{"formula": "NaHTe", "sg": "P21/m, monoclinic", "xc": "r2SCAN meta-GGA", "cell volume [Å³]": 144.8, "number of atoms in the cell": 6, "volume per atom [Å³]": 24.13}
{"formula": "ordered Sc0.5Al0.5N", "sg": "P3m1, trigonal", "xc": "PET-OMAD-S (machine-learned potential)", "cell volume [Å³]": 49.02, "number of atoms in the cell": 4}
{"formula": "β-Co", "xc": "DFT (PBE)", "cell volume (4 atoms) [Å³]": 43.64}
{"formula": "NaK3N4F2", "sg": "Cm, monoclinic", "xc": "PET-MAD-S 1.6 (machine-learned potential)", "cell volume (20 atoms) [Å³]": 334.4}
{"formula": "Pt2Ir2CeB4", "sg": "P-4, tetragonal", "xc": "r2SCAN meta-GGA", "cell volume (18 atoms) [Å³]": 241.4}
{"formula": "Pd2Ag2Ba2Sb3", "sg": "I-4m2, tetragonal", "xc": "vdW-DF2", "cell volume (18 atoms) [Å³]": 565.1}
{"formula": "MgLi4P2", "sg": "P42/mnm", "xc": "r2SCAN meta-GGA", "cell volume (14 atoms) [Å³]": 208.0}
{"formula": "CoNi3Si8", "sg": "C2/m", "xc": "GFN1-xTB (tight binding)", "cell volume [Å³]": 348.8, "number of atoms in the cell": 24, "volume per atom [Å³]": 14.53}
{"formula": "Al4Rh3Fe", "sg": "Im-3m, cubic", "xc": "r2SCAN meta-GGA", "cell volume [Å³]": 204.6, "number of formula units Z": 2}
{"formula": "Ti2RbO4", "sg": "C2/m, monoclinic", "xc": "r2SCAN meta-GGA", "cell volume [Å³]": 182.3, "number of atoms in the cell": 14}
{"formula": "Bi2Si3O9", "sg": "P63/m, hexagonal", "xc": "DFT (PBEsol)", "cell volume [Å³]": 384.3, "number of atoms in the cell": 28, "volume per atom [Å³]": 13.72}
{"formula": "BiLaCa2O6", "sg": "R-3, rhombohedral", "xc": "r2SCAN meta-GGA", "cell volume (hexagonal axes, Z = 3) [Å³]": 462.1}
{"formula": "Mg4AsBrCl4", "sg": "Amm2, orthorhombic", "xc": "DFT-LDA", "cell volume (20 atoms) [Å³]": 483.0, "volume per atom [Å³]": 24.15}
{"formula": "La3KCs2Te6", "sg": "C2/m, monoclinic", "xc": "DFT (PBEsol)", "cell volume (Z = 2) [Å³]": 974.6}
{"formula": "AgMgLa", "sg": "P-62m, hexagonal", "xc": "r2SCAN meta-GGA", "cell volume (Z = 3) [Å³]": 237.0}
{"formula": "MgZnS2", "sg": "P-4m2", "xc": "DFT (PBEsol)", "cell volume (4 atoms) [Å³]": 83.42}
{"formula": "HgCdMg2S2Se2", "sg": "Pmm2, orthorhombic", "xc": "DFT (PBEsol)", "cell volume (8 atoms) [Å³]": 203.4}
{"formula": "TiBa2Si2O8", "sg": "P4bm, tetragonal", "xc": "PET-MAD-S 1.6 (machine-learned potential)", "cell volume [Å³]": 382.2, "number of atoms in the cell": 26}
{"formula": "GaHgIr2", "sg": "Fm-3m, cubic", "xc": "r2SCAN meta-GGA", "cell volume (16 atoms) [Å³]": 250.4, "volume per atom [Å³]": 15.65}
{"formula": "CdIBr", "sg": "Pmmn, orthorhombic", "xc": "rev-vdW-DF2", "cell volume (Z = 2) [Å³]": 220.7, "volume per atom [Å³]": 36.78}
{"formula": "Cd4SeTe2S", "sg": "Pm, monoclinic", "xc": "Stillinger-Weber (force field)", "cell volume [Å³]": 239.5, "number of atoms in the cell": 8}
{"formula": "MoBa2O5", "sg": "P4mm, tetragonal", "xc": "r2SCAN meta-GGA", "cell volume (Z = 1) [Å³]": 142.1, "volume per atom [Å³]": 17.76}
{"formula": "Ga2Mo2HfSc", "sg": "Amm2, orthorhombic", "xc": "PET-OMAD-S (machine-learned potential)", "cell volume (24 atoms) [Å³]": 409.9, "volume per atom [Å³]": 17.08}
{"formula": "TiSc2S4", "sg": "Cmmm, orthorhombic", "xc": "DFT (PBEsol)", "cell volume (Z = 2) [Å³]": 257.7}